First-principles data

With band alignment in G0W0 (on r²SCAN's bands), we obtain for the (001) surface of ordered Mg0.2Hg0.4Cd0.4Te (space group I-4m2) a surface ionisation energy by G0W0 at the most stable face of 5.88 eV and a surface electron affinity by G0W0 of 4.70 eV.
With r2SCAN meta-GGA, we obtain for Sc3InS6 (space group R3) a volume of 21.5 Å³ per atom.
With r2SCAN meta-GGA, we obtain for RhPd2Bi (space group P4/mmm) a field gradient Vzz (Bi) of 16.1 ×10²¹ V/m², a field gradient's asymmetry (Bi) of 0.00, a quadrupole coupling size (Bi) of 165 MHz and a highest NQR line (Bi) of 27.4 MHz.
Calculations on Y3NiZn2Al3 (space group P-62m) with optB86b-vdW yield a density of states within about 0.2 eV of the Fermi level of 0.685 states/eV per atom.
Calculations on electrons in SnGeO3 (space group R-3) with HSE06 + SOC yield a Seebeck coefficient at 300 K (doping 1e+18 per cm³) of -635 μV/K, a Seebeck coefficient at 300 K (doping 1e+19 per cm³) of -437 μV/K, a Seebeck coefficient at 300 K (doping 1e+20 per cm³) of -239 μV/K and a Seebeck coefficient at 300 K (doping 1e+21 per cm³) of -62 μV/K.
Calculations on BaCu4VO(PO4)4 (space group P4212) with r²SCAN+U yield a computed band gap of 1.42 eV.
With r2SCAN meta-GGA, we obtain for Hf3GeP2 (space group Immm) a states at the Fermi level per eV per atom of its element (Hf 5d) of 0.51, a states at the Fermi level per eV per atom of its element (Ge 4s) of 0.012, a states at the Fermi level per eV per atom of its element (Ge 4p) of 0.18 and a states at the Fermi level per eV per atom of its element (P 3p) of 0.095.
With r2SCAN meta-GGA, we obtain for IrPdZnGa (space group P4mm) a mean Bader charge (Ir) of -0.86 e, a mean Bader charge (Pd) of -0.48 e, a mean Bader charge (Zn) of 0.56 e and a mean Bader charge (Ga) of 0.78 e.
With r2SCAN meta-GGA, we obtain for ZrNF (space group P21/c) a rms displacement along one axis at 0 K (Zr) of 0.032 Å, a rms displacement along one axis at 0 K (N) of 0.051 Å and a rms displacement along one axis at 0 K (F) of 0.064 Å.
Calculations on C5H9F4Hg2NO2 (space group P1) with rVV10 yield a formation energy of -0.69 eV per atom.
Calculations on ordered Sn0.2Si0.8C (space group Imm2) with DD-r²SCANH yield a computed band gap of 1.98 eV.
Calculations on InPuCl4 (space group C2/c) with r²SCAN+rVV10 shifted to the HSE06 gap yield a refractive index at 589 nm (along b) of 1.91, a refractive index at 589 nm (nearly perpendicular to the ab plane) of 1.91 and a refractive index at 589 nm (at 10° from a) of 1.95.